First-principles data

When Tl2CdSiTe4 in I-42m is calculated with a photodiode's simulation (drift-diffusion, with HSE06's gap and carriers and r²SCAN+rVV10's spectrum), the photodiode 3 dB bandwidth is 5.53 GHz, the η × f_3dB is 1.23 GHz, the saturation current density J_sat is 4159.1 A/cm² and the quantum efficiency at a wavelength of 940 nm is 22 %.

When Mn3Ge in Pm-3n is calculated with r²SCAN, the formation enthalpy is -0.08 eV per atom.

We ran r²SCAN+rVV10 shifted to the HSE06 gap on Am4OBr6 in P63mc and found that its refractive index n (λ → ∞) is 2.25, its high-frequency dielectric constant ε_∞ is 5.06, its n at 589 nm is 2.53, its zero-frequency electronic birefringence Δn(0) is 0.047, its optical anisotropy Δn (589 nm) is 0.116 and its lowest photon energy with direct absorption coefficient α_dir ≥ 1 μm⁻¹ is 2.31 eV.

When LiNbO3-type LiReO3 is calculated with r²SCAN, the mass per unit volume is 8.00 g/cm^3.

When the (10-11) surface of Pr3TiSb5 in P63/mcm (outermost layer a half-occupied layer of TiSb2, subsurface Pr) is calculated with r²SCAN+rVV10, the Δz of surface Sb (positive away from the slab center) is 0.09 angstrom and the Δz of surface Ti (positive away from the slab center) is -0.32 angstrom.

When Rb4TlNi3F12 in Im-3m is calculated with r²SCAN+U, the magnetization M is 0.00 μ_B/atom.

We ran r²SCAN on Na6Pb3P4S16 in R3m and found that its electric field gradient V_zz at Na is -0.73 ×10²¹ V/m², its Na quadrupolar asymmetry parameter η_Q is 0.49, its magnitude of the Na quadrupole coupling constant is 1.83 MHz, its highest nuclear quadrupole resonance frequency of sodium is 0.953 MHz, its electric field gradient V_zz at Pb is -10.9 ×10²¹ V/m² and its Pb quadrupolar asymmetry parameter η_Q is 0.35.

When CsK2Bi2Br9 in P321 is calculated with r²SCAN+rVV10, the distance between the nearest bismuth and bromine atoms is 2.74 angstrom, the distance between the nearest potassium and bromine atoms is 3.63 angstrom and the distance between the nearest cesium and bromine atoms is 3.74 angstrom.